formula & symmetry & case & method & result \\
\hline
BaBeSn₃ & No. 221 & - & PBEsol, harmonic & PBEsol frequency of the lowest zone-center optical mode (imaginary given as negative) -93 cm-1; highest zone-centre vibrational frequency in PBEsol neglecting LO–TO splitting 368 cm-1; min ωph(q) over cell-doubling q (PBEsol, < 0 if imaginary) -95 cm-1; GGA-PBEsol frequency of the leading phonon instability (negative, 0 if absent) -95 cm-1; highest phonon frequency calculated with PBEsol 371 cm-1 \\
RhPtSn & No. 62 & element: Sn & PBEsol, harmonic & PBEsol frequency of the lowest zone-center optical mode (imaginary given as negative) 50 cm-1; highest zone-centre vibrational frequency in PBEsol neglecting LO–TO splitting 216 cm-1; min ωph(q) over cell-doubling q (PBEsol, < 0 if imaginary) 29 cm-1; GGA-PBEsol frequency of the leading phonon instability (negative, 0 if absent) 0 cm-1; highest phonon frequency calculated with PBEsol 217 cm-1; centroid of the PBEsol phonon density of states 127 cm-1 \\
LuIr2BeSi & I4mm & element: Ir & PBEsol, harmonic & PBEsol frequency of the lowest zone-center optical mode (imaginary given as negative) 104 cm-1; highest zone-centre vibrational frequency in PBEsol neglecting LO–TO splitting 563 cm-1; min ωph(q) over cell-doubling q (PBEsol, < 0 if imaginary) 64 cm-1; GGA-PBEsol frequency of the leading phonon instability (negative, 0 if absent) 0 cm-1; highest phonon frequency calculated with PBEsol 563 cm-1; centroid of the PBEsol phonon density of states 249 cm-1 \\
OsSbAs & No. 31 & - & PBEsol, harmonic & PBEsol frequency of the lowest zone-center optical mode (imaginary given as negative) 100 cm-1; highest zone-centre vibrational frequency in PBEsol neglecting LO–TO splitting 288 cm-1; min ωph(q) over cell-doubling q (PBEsol, < 0 if imaginary) 63 cm-1; GGA-PBEsol frequency of the leading phonon instability (negative, 0 if absent) 0 cm-1; highest phonon frequency calculated with PBEsol 296 cm-1; centroid of the PBEsol phonon density of states 175 cm-1 \\
chromium diiodide & No. 148 & - & PBEsol, harmonic & PBEsol frequency of the lowest zone-center optical mode (imaginary given as negative) 56 cm-1; highest zone-centre vibrational frequency in PBEsol neglecting LO–TO splitting 203 cm-1; min ωph(q) over cell-doubling q (PBEsol, < 0 if imaginary) 27 cm-1; GGA-PBEsol frequency of the leading phonon instability (negative, 0 if absent) 0 cm-1; highest phonon frequency calculated with PBEsol 203 cm-1; centroid of the PBEsol phonon density of states 99 cm-1 \\
BaB2C6 & Fmm2 & - & PBEsol, harmonic & PBEsol frequency of the lowest zone-center optical mode (imaginary given as negative) 31 cm-1; highest zone-centre vibrational frequency in PBEsol neglecting LO–TO splitting 1375 cm-1; min ωph(q) over cell-doubling q (PBEsol, < 0 if imaginary) -4 cm-1; highest phonon frequency calculated with PBEsol 1409 cm-1 \\
Li₄TmCuO₄ & No. 12 & - & PBEsol, harmonic & PBEsol frequency of the lowest zone-center optical mode (imaginary given as negative) 84 cm-1; highest zone-centre vibrational frequency in PBEsol neglecting LO–TO splitting 650 cm-1; min ωph(q) over cell-doubling q (PBEsol, < 0 if imaginary) -15 cm-1; GGA-PBEsol frequency of the leading phonon instability (negative, 0 if absent) -28 cm-1; highest phonon frequency calculated with PBEsol 725 cm-1 \\
UN2 & Fm-3m & - & PBEsol, harmonic & PBEsol frequency of the lowest zone-center optical mode (imaginary given as negative) 313 cm-1; highest zone-centre vibrational frequency in PBEsol neglecting LO–TO splitting 514 cm-1; min ωph(q) over cell-doubling q (PBEsol, < 0 if imaginary) 111 cm-1; GGA-PBEsol frequency of the leading phonon instability (negative, 0 if absent) -136 cm-1; highest phonon frequency calculated with PBEsol 690 cm-1 \\